Simulation summary

| Compound | Space group | System | Functional | Result |
|---|---|---|---|---|
| Ta2NiP (tantalum nickel phosphide) | P21/m | (001) facet, Ta termination above P | r2SCAN | perpendicular relaxation of the outermost tantalum atoms away from the slab's central plane -0.40 Å |
| wurtzite-stannite Cu2HgGeS4 (120) surface | - | Ge termination above CuS | r2SCAN | perpendicular relaxation of the outermost germanium atoms away from the slab's central plane -0.80 Å |
| Ca3Ir2C (calcium iridium carbide) | C2/c | (101) facet, Ca termination above Ir | r2SCAN | perpendicular relaxation of the outermost calcium atoms away from the slab's central plane 0.12 Å |
| ilmenite-type MnSnO3 (0001) surface | - | Mn termination above 3 O | r2SCAN+U | perpendicular relaxation of the outermost manganese atoms away from the slab's central plane -0.47 Å |
| NbVO5 (niobium vanadium oxide) | P4/nmm | (001) facet, O termination above Nb and 4 O | r2SCAN | perpendicular relaxation of the outermost oxygen atoms away from the slab's central plane 0.10 Å |
| delafossite CuGaO2 | R-3m | (01-12) surface, ending in O over CuGa | r2SCAN | perpendicular relaxation of the outermost oxygen atoms away from the slab's central plane -0.02 Å |
| Ga2SnSe4 (gallium tin selenide) | Cccm | (010) facet, half a layer of Sn termination above Se | r2SCAN+rVV10 | perpendicular relaxation of the outermost tin atoms away from the slab's central plane -0.58 Å |
| NaTbP2S6 (011) surface | P-1 | S termination above Na | r2SCAN | perpendicular relaxation of the outermost sulfur atoms away from the slab's central plane -0.13 Å |
| NpH2 (neptunium hydride) | Fm-3m | (111) facet, H termination above Np | r2SCAN | perpendicular relaxation of the outermost hydrogen atoms away from the slab's central plane 0.08 Å |
| Y2Si4CN6 (010) surface | P21/c | Si termination above 2 N | r2SCAN | perpendicular relaxation of the outermost silicon atoms away from the slab's central plane -0.41 Å |
| Ti4NiIr3 intermetallic | I4/mmm | (114) facet, Ti4NiIr3 termination above Ti4NiIr3 | r2SCAN | perpendicular relaxation of the outermost iridium atoms away from the slab's central plane -0.19 Å; perpendicular relaxation of the outermost titanium atoms away from the slab's central plane 0.07 Å; perpendicular relaxation of the outermost nickel atoms away from the slab's central plane -0.24 Å |
| ordered Ba1.5Ca0.5Si (011) surface | Ibam | Si termination above Ba | r2SCAN | perpendicular relaxation of the outermost silicon atoms away from the slab's central plane -0.48 Å |
| L10 MnGa | P4/mmm | (100) surface, ending in half a plane of Mn over Ga | r2SCAN | perpendicular relaxation of the outermost manganese atoms away from the slab's central plane -0.13 Å |
| NiPt4 intermetallic | I4/m | (101) facet, half a layer of Ni termination above Pt | r2SCAN | perpendicular relaxation of the outermost nickel atoms away from the slab's central plane -0.31 Å |
| Sr3Zn2In4 intermetallic | C2/m | (001) facet, In termination above Zn | r2SCAN | perpendicular relaxation of the outermost indium atoms away from the slab's central plane -1.02 Å |
| RuNb3S6 (ruthenium niobium sulfide) | P6322 | (0001) facet, half a layer of Ru termination above 3 S | r2SCAN | perpendicular relaxation of the outermost ruthenium atoms away from the slab's central plane -0.19 Å |
| orthorhombic TiNiSi | Pnma | (101) surface, ending in TiSi over Ti | r2SCAN | perpendicular relaxation of the outermost titanium atoms away from the slab's central plane -0.15 Å; perpendicular relaxation of the outermost silicon atoms away from the slab's central plane 0.04 Å |
| Sc3SiSe2 (110) surface | C2/c | half a layer of Sc termination above Se | r2SCAN | perpendicular relaxation of the outermost scandium atoms away from the slab's central plane -0.42 Å |
| rock-salt SnTe (111) surface | Fm-3m | half a layer of Sn termination above Te | r2SCAN+rVV10 | perpendicular relaxation of the outermost tin atoms away from the slab's central plane -0.34 Å |
| BiMnS2Cl (001) surface | Pnma | Bi termination above SCl | r2SCAN | perpendicular relaxation of the outermost bismuth atoms away from the slab's central plane -0.30 Å |
| ScAlCO (0001) surface | R-3m | half a layer of Sc termination above O | r2SCAN | perpendicular relaxation of the outermost scandium atoms away from the slab's central plane -0.83 Å |
| Cu5Zn2Ga2 intermetallic | C2/m | (31-2) facet, Cu5Zn2Ga2 termination above Cu5Zn2Ga2 | r2SCAN | perpendicular relaxation of the outermost zinc atoms away from the slab's central plane 0.06 Å |
| IrF3 (iridium fluoride) | R-3c | (10-10) facet, IrF3 termination above IrF3 | r2SCAN | perpendicular relaxation of the outermost iridium atoms away from the slab's central plane -0.05 Å |
| YIrIn5 intermetallic | P4/mmm | (100) facet, half a layer of In termination above YIrIn2 | r2SCAN | perpendicular relaxation of the outermost indium atoms away from the slab's central plane 0.00 Å |